Simulation summary

PET-MAD-S 1.6 (machine-learned potential) run on Ge2Sn (Imma) finished: cell volume (Z = 4) = 322.6 Å³